Calculated properties

Task: estimate the r2SCAN meta-GGA result for Mn2Co3Ga (Cmmm, no. 65).
Answer: Ga-site V_zz -1.24 ×10²¹ V/m², EFG asymmetry parameter η at the Ga site 0.25, Ga quadrupolar coupling constant C_Q (absolute value) 5.13 MHz and highest pure quadrupole resonance frequency of gallium 2.59 MHz

Task: estimate the r2SCAN meta-GGA result for Mn5Rh6Ga (Immm, no. 71).
Answer: Ga-site V_zz -0.30 ×10²¹ V/m², EFG asymmetry parameter η at the Ga site 0.47, Ga quadrupolar coupling constant C_Q (absolute value) 1.22 MHz and highest pure quadrupole resonance frequency of gallium 0.633 MHz